{"formula": "TiRuAgCu", "sg": "I-4m2, #119", "xc": "PBE", "unit cell volume (Z = 2) [Å³]": 116.9, "volume per atom [Å³]": 14.61}
{"formula": "cubic ScH3", "xc": "r2SCAN", "unit cell volume [Å³]": 107.0, "number of atoms in the cell": 16, "volume per atom [Å³]": 6.690}
{"formula": "HfZrV2Ge2", "sg": "P4mm", "xc": "r2SCAN", "unit cell volume [Å³]": 99.74, "number of formula units Z": 1}
{"formula": "Mg3TeO6", "sg": "Ia-3, #206", "xc": "HSE06", "unit cell volume (80 atoms) [Å³]": 867.2}
{"formula": "Ba2AlTaO6", "sg": "P4/mmm, #123", "xc": "PBEsol", "unit cell volume (Z = 1) [Å³]": 128.0}
{"formula": "CdHg3Te4", "sg": "Cm, #8", "xc": "Stillinger-Weber (force field)", "unit cell volume [Å³]": 540.3, "number of formula units Z": 2, "volume per atom [Å³]": 33.77}
{"formula": "PtAs2", "sg": "Pa-3", "xc": "AM05", "unit cell volume [Å³]": 213.0, "number of atoms in the cell": 12}
{"formula": "Co2Ni5", "sg": "Immm, #71", "xc": "PET-OMat-S (machine-learned potential)", "unit cell volume (14 atoms) [Å³]": 150.8}
{"formula": "SnGeTe2", "sg": "Cm", "xc": "PW91", "unit cell volume [Å³]": 243.3, "number of atoms in the cell": 8}
{"formula": "Ba2HfZrO6", "sg": "P4/mmm, #123", "xc": "PBEsol", "unit cell volume [Å³]": 145.4, "number of atoms in the cell": 10}
{"formula": "Al5Ga3N4As4", "sg": "Cm, #8", "xc": "PET-MAD-S 1.6 (machine-learned potential)", "unit cell volume [Å³]": 532.7, "number of atoms in the cell": 32, "volume per atom [Å³]": 16.65}
{"formula": "CuZn2O3", "sg": "P3m1, #156", "xc": "PBE", "unit cell volume (12 atoms) [Å³]": 146.4}
{"formula": "Co4IrAl5", "sg": "P4/mmm, #123", "xc": "r2SCAN", "unit cell volume (10 atoms) [Å³]": 118.2}
{"formula": "NiGaF6", "sg": "R-3", "xc": "r2SCAN+U", "unit cell volume (hexagonal axes, 24 atoms) [Å³]": 272.9, "volume per atom [Å³]": 11.37}
{"formula": "PbBr2", "sg": "P3m1, #156", "xc": "rVV10", "unit cell volume [Å³]": 319.2, "number of atoms in the cell": 9}
{"formula": "CsCl-type ScPd", "xc": "PBE", "unit cell volume (Z = 1) [Å³]": 36.37}
{"formula": "Sr3NbFe2Se9", "sg": "P-3m1, #164", "xc": "PBEsol", "unit cell volume (15 atoms) [Å³]": 351.1}
{"formula": "Hf5Zr2C7", "sg": "I4/mmm, #139", "xc": "PET-OMAD-S (machine-learned potential)", "unit cell volume (Z = 2) [Å³]": 346.8, "volume per atom [Å³]": 12.39}
{"formula": "Pd5SnPb", "sg": "P4/mmm, #123", "xc": "PET-MAD-S 1.6 (machine-learned potential)", "unit cell volume (Z = 1) [Å³]": 125.9, "volume per atom [Å³]": 17.98}
{"formula": "Zr3TiCu2Au6", "sg": "I4mm, #107", "xc": "r2SCAN", "unit cell volume [Å³]": 421.3, "number of formula units Z": 2}
{"formula": "B1 USb", "xc": "r2SCAN", "unit cell volume [Å³]": 256.7, "number of atoms in the cell": 8}
{"formula": "Cs3BiO4", "sg": "Imm2", "xc": "BEEF-vdW", "unit cell volume (16 atoms) [Å³]": 480.9}
{"formula": "La3SbS5Cl2", "sg": "Cc, #9", "xc": "r2SCAN+rVV10", "unit cell volume [Å³]": 1113, "number of formula units Z": 4}
{"formula": "Mg3SnTe4", "sg": "I-42m, #121", "xc": "HSE06", "unit cell volume [Å³]": 585.8, "number of formula units Z": 2, "volume per atom [Å³]": 36.61}